Simulation summary

Crystal, Space group, System, Functional, Remark, Result
BaCaF4, Cmc21, -, r2SCAN+rVV10, -, frequency of the lowest-lying optical mode 70 1/cm; maximum phonon frequency ω_max at Γ (with NAC) 520 1/cm; summed width of the hyperbolic frequency windows 372 1/cm; lowest IR-active phonon frequency 79 1/cm
InGaTe2, No. 123, under an applied pressure of 6 GPa, hybrid DFT (HSE06), doubtful, average vF 8.383 10⁵ m/s
(130) PbHg2F6 surface, No. 64, -, DFT (r2SCAN), perhaps lowered by a distortion, surface energy 0.31 J/m^2
C11H14CuN4O7, No. 2, -, r2SCAN+rVV10, -, ⟨q_Bader⟩(Cu) 1.16 e; ⟨q_Bader⟩(C) 0.66 e; ⟨q_Bader⟩(O) -1.25 e; ⟨q_Bader⟩(N) -1.32 e; ⟨q_Bader⟩(H) 0.40 e